Formula; Space group; Theory; Remark; Result
Al3Au4La2Mg; P-4m2; r2SCAN meta-GGA; -; "quadrupole coupling size (Mg) 3.01 MHz; highest NQR line (Mg) 0.904 MHz"
S2Ti5; C2/c; r2SCAN meta-GGA; -; bulk modulus 144 GPa
Li3O6Rh2Tl; C2/m; r2SCAN meta-GGA; -; formation energy -1.36 eV per atom
crystalline MoTaN2/amorphous HfSiO4 interface, with 4.5 interfacial O atoms per nm²; -; r2SCAN meta-GGA; a learned potential made the glass; work function of the parted electrode 5.509 eV